Simulation summary

According to r2SCAN+rVV10, trigonal NbW<sub>2</sub>Te<sub>2</sub>Se<sub>4</sub> (space group P3m1) has an energy above hull of 77 meV/atom, a cohesive energy of 4.89 eV/atom, a states at Fermi level of 0.19 per eV per atom, an unenhanced Sommerfeld coefficient of 4.05 mJ/(mol K²), a density of 8.19 g/cm³ and a formation energy with spin-orbit coupling of -0.497 eV/atom.
According to r²SCAN, tetragonal Cu<sub>8</sub>Ag (space group I4/mmm) has an energy above hull of 45 meV/atom, a cohesive energy of 3.74 eV/atom, a states at Fermi level of 0.29 per eV per atom, an unenhanced Sommerfeld coefficient of 6.21 mJ/(mol K²) and a density of 9.38 g/cm³.
At the r2SCAN+U+rVV10 level, K3LiMn2Br9 (space group P-3m1) shows an energy above hull of 54 meV/atom, a states at Fermi level of 0.12 per eV per atom, an unenhanced Sommerfeld coefficient of 4.3 mJ/(mol K²) and a density of 3.70 g/cm³.
At the r²SCAN level, orthorhombic FePd<sub>5</sub>Pt<sub>6</sub> (space group Immm) shows an energy above hull of 7 meV/atom, a cohesive energy of 5.07 eV/atom, a states at Fermi level of 0.98 per eV per atom, an unenhanced Sommerfeld coefficient of 27.6 mJ/(mol K²), a density of 16.31 g/cm³ and a formation energy with spin-orbit coupling of -0.123 eV/atom.